We ran r2SCAN meta-GGA on MgSr (Pm-3m) and found that its volume-normalized absorption cross section of a small nanosphere in water (400–700 nm) is 35 μm²/μm³ and its volume-normalized absorption cross section of a small nanosphere in water (700–1350 nm) is 10 μm²/μm³.
When Ca2BN2 (I4/mmm) is calculated with r2SCAN meta-GGA, the ħω_p (intraband, unscreened) is 1.54 eV, the smallest principal value of unscreened ħω_p is 1.39 eV, the lowest plasmon energy ħω_pl is 0.72 eV, the interband absorption edge is 1.09 eV, the spectral width of the transmission window above the plasmon is 0.37 eV and the solar absorptance α_s (opaque) is 71 %.